Within PBEsol, MgGeSbAs in C2, no. 5 (C2 order with 67% unlike pairs) is found to have an energy relative to the ordered I212121 structure of -0.009 meV atom⁻¹.